{"formula": "Cu(PF6)F", "sg": "Imma", "xc": "r²SCAN+U", "maximum spin moment within an atomic sphere [Bohr magnetons]": 0.80, "average spin splitting within 1 eV below the valence band maximum [eV]": 0.030, "mean spin splitting ⟨ΔE_s⟩ of the empty bands (lowest 1 eV) [eV]": 0.015, "altermagnetic stabilisation energy, min E_other − min E_AM [meV per magnetic atom]": 0.0}
{"formula": "monoclinic C6H12MnN8O2", "sg": "#15", "xc": "r²SCAN+rVV10", "maximum spin moment within an atomic sphere [Bohr magnetons]": 4.09, "average spin splitting within 1 eV below the valence band maximum [eV]": 0.012, "mean spin splitting ⟨ΔE_s⟩ of the empty bands (lowest 1 eV) [eV]": 0.001}
{"formula": "tetragonal WInBa2O6", "sg": "#139", "xc": "r²SCAN+U", "maximum spin moment within an atomic sphere [Bohr magnetons]": 0.42}
{"formula": "orthorhombic Ba2YCu3O7 (Y-123)", "sg": "#47", "xc": "DFT-r2SCAN", "maximum spin moment within an atomic sphere [Bohr magnetons]": 0.40}